First-principles data

Within r²SCAN+U, MgMn2SnO6 (R3, rhombohedral) is found to have a cell volume (hexagonal axes) of 325.2 Å³ and a number of atoms in the cell of 30.
Within EAM (force field), Fe3CoPtNi (Amm2, orthorhombic) is found to have a cell volume of 139.3 Å³ and a number of atoms in the cell of 12.
Within HSE, Ca3PBrCl2 (P4/mmm, tetragonal) is found to have a cell volume (Z = 1) of 191.6 Å³.
AgZnVS2O2 (C2, monoclinic) was studied in r²SCAN, where its cell volume (14 atoms) equals 265.2 Å³.
Within r²SCAN+rVV10, Ti2N2Se (Immm, orthorhombic) is found to have a cell volume of 145.5 Å³ and a number of formula units Z of 2.
Within r²SCAN, Mg3HfO5 (Cmcm, orthorhombic) is found to have a cell volume of 356.8 Å³ and a number of formula units Z of 4.
Within r²SCAN+rVV10, Ca2PbSnSe4 (Cmmm, orthorhombic) is found to have a cell volume (Z = 2) of 432.3 Å³.
Within GGA-PBE, D022 ZrAl3 is found to have a cell volume of 141.3 Å³ and a number of atoms in the cell of 8.
Y2RuZn2 (I4/mmm, tetragonal) was studied in r²SCAN, where its cell volume (10 atoms) equals 200.6 Å³.
Within r²SCAN, ZrTi2N3 (R32, rhombohedral) is found to have a cell volume (hexagonal axes) of 373.3 Å³ and a number of formula units Z of 6.
Within optB88-vdW, CsCl-type CdAg is found to have a cell volume of 39.66 Å³ and a number of formula units Z of 1.
ZrNi3Be2 (P-62m) was studied in r²SCAN, where its cell volume (18 atoms) equals 209.9 Å³.